Calculations on Ba2RhTaO6 (Fm-3m) with DFT-r2SCAN yield an energy offset between the first and second valence bands of 0.00 eV.
With an optimally tuned hybrid (PBE-based), we obtain for Ca7PbSe6S2 (P4/mmm) a tuned short-range Hartree–Fock exchange fraction of 30.7 % and a spread Ω of the Wannier function used in the optimal tuning of 3.64 Å².
With DFT-r2SCAN, we obtain for ZrTa2C (P63/mmc) an electronic DOS in a window of about ±0.2 eV centered on the Fermi energy of 0.896 states/eV per atom.
With r2SCAN+rVV10, we obtain for amorphous Ge85Si10La5 oxide (remark: a learned potential made the glass) a volumetric mass density of 3.84 g/cm3.
With DFT-r2SCAN, we obtain for Cu8Ga2Si (C2/m) a formation energy of -0.1 eV atom⁻¹.
Calculations on Li2ScTlS2Se2 (P1) (uniaxial strain ε = -1.5% along [010]) with DFT-r2SCAN yield a lowest zone-center optical phonon frequency (negative if imaginary) of 63.05 cm-1.
With DFT-r2SCAN, we obtain for VNi3Zn2 (P4/mmm) a mean imaginary part of the interband dielectric function from 800 to 2500 nm of 43.
Calculations on ThNCl (P4/nmm) (temperature: 300) with self-consistent phonons (a learned potential corrected by r2SCAN, on DFT's structure as the potential relaxed it when warm) yield a minimum static SCPH frequency in the supercell at 300 K with a machine-learned potential corrected to r2SCAN of 29 cm-1, a SCPH static frequency of the lowest cell-doubling phonon at 300 K with an r2SCAN-corrected MLIP of 29 cm-1, a static SCPH frequency of the lowest zone-center optical mode at 300 K using an r2SCAN-corrected MLIP of 91 cm-1, a lowest optical ω_static(Γ), if polar (SCPH, 300 K, r2SCAN-corrected MLP) of 91 cm-1, a lattice anharmonicity σ for thermal plus zero-point displacements at 300 K by SCPH with an r2SCAN-corrected machine-learning force field of 0.18 and a V(300 K) from SCPH with an ML potential corrected to r²SCAN of 19.79 Å^3/atom.
With PBEsol+U, we obtain for ZrNb3(PO4)6 (R3) (remark: has imaginary modes; without LO-TO splitting) a maximum zone-center phonon frequency (no LO-TO splitting) of 1228 cm-1.
With DFT-r2SCAN, we obtain for Sr3Ca4 (Immm) a plasma frequency of 3.20 eV, an rms Fermi velocity ⟨v_F²⟩^(1/2) of 4.26 ×10⁵ m/s, a resistivity–mean free path product (ρλ) of 22.4 ×10⁻¹⁶ Ω m², a minimum plasma frequency of 2.99 eV, a highest plasma frequency ω_p in any direction of 3.32 eV and a resistivity–mean free path product along the best axis of 21.3 ×10⁻¹⁶ Ω m².
With DFT-r2SCAN, we obtain for Ag5Al2F12 (C2/m) a rigidity modulus of 10.3 GPa, a Young's modulus E of 29.2 GPa, a Poisson coefficient of 0.42, a crystal density of 5.18 g/cm3, a bulk modulus of 55.1 GPa and a universal anisotropy index (5G_V/G_R + K_V/K_R − 6) of 8.0.
Calculations on Hf2Pt9Cu (P4/mmm) with DFT-r2SCAN yield an EFG asymmetry parameter η at the Hf site of 0.00, a V_zz at the Cu nucleus of 0.91 ×10²¹ V/m² and an EFG asymmetry parameter η at the Cu site of 0.00.